formula	symmetry	system	expt.	functional	formation energy per atom [eV/atom]
orthorhombic C₄H₉NSe₃	P2₁2₁2₁, no. 19	-	-	r²SCAN+D3(BJ)	-0.03
orthorhombic Ni₃CuO₆	Cmmm, no. 65	-	-	r2SCAN	-0.94
tetragonal KSb₄F₁₃	I4/m, no. 87	-	-	r²SCAN+rVV10	-2.56
tetragonal Mg₂Si₅As₈	P4̄2m, no. 111	-	-	r2SCAN	-0.20
monoclinic AlAu	P2₁/m, no. 11	-	AlAu (phase not stated): formation enthalpy -77.4 kJ/mol (assumed ordered)	PBEsol	-0.43
GeS0.375Se0.625	Pnma	random alloy	-	r²SCAN+rVV10	-0.23
monoclinic Zn₂AuSr₂	C2/m, no. 12	-	-	r2SCAN	-0.45
monoclinic SnNaKS₂	C2/m, no. 12	-	-	r²SCAN+rVV10	-1.03
SrAgInP2	P3m1	-	-	r2SCAN	-0.64
triclinic AgSrI₆	P1̄, no. 2	-	-	SOGGA	-0.86
tetragonal SnGaSe₂	I4/mcm, no. 140	-	-	r²SCAN+rVV10	-0.49
orthorhombic Ga₄NiFeSc₂	Amm2, no. 38	-	-	r2SCAN	-0.52
orthorhombic Sn₂BiYO₇	Imma, no. 74	-	-	r2SCAN	-2.23
LaMg2Zn	Cmcm	-	-	r2SCAN	-0.21
rhombohedral TiMgN₂	R3̄m, no. 166	-	-	RPA@r²SCAN	-1.44
tetragonal Co₄TaSc₃	P4/mmm, no. 123	-	-	PBEsol	-0.30
rhombohedral U₃PaK₃S₈	R3̄m, no. 166	-	-	r²SCAN+rVV10	-1.79
Ca3Al4Si6	P-3m1	-	-	r2SCAN	-0.36
orthorhombic Ga₆CuNi₅	Cmmm, no. 65	-	-	r2SCAN	-0.30
monoclinic RhCoSe₄	P2/m, no. 10	-	-	r²SCAN+rVV10	-0.37
tetragonal GaIn₅F₈	I4̄, no. 82	-	-	r2SCAN	-2.08
tetragonal lead orthogermanate	I4/mmm, no. 139	-	-	r2SCAN	-1.44
monoclinic Ba₄Si₂Se₇S	Pm, no. 6	-	-	r2SCAN	-1.73
PdAuSn2	P-3m1	-	-	r2SCAN	-0.33